Simulation summary

Formula & Space group & Method & vib. free energy (50 K) [meV/atom] & vib. free energy (100 K) [meV/atom] & vib. free energy (200 K) [meV/atom] & vib. free energy (298 K) [meV/atom] & vib. free energy (600 K) [meV/atom] & vib. free energy (1000 K) [meV/atom] \\
\hline
ZnInAlTe4 & I-4 & r²SCAN+rVV10 & 24 & 17 & -9 & -47 & -205 & -475 \\
sodium calcium bromide Na5CaBr7 & Cmcm, #63 & r²SCAN+rVV10 & 21 & 15 & -12 & -50 & -211 & -485 \\
potassium praseodymium fluoride KPrF4 & Pnma, #62 & r²SCAN & 42 & 39 & 26 & 3 & -110 & -317 \\
cesium zinc bromide Cs3ZnBr5 & I4/mcm, #140 & r²SCAN+rVV10 & 13 & 2 & -35 & -84 & -280 & -598 \\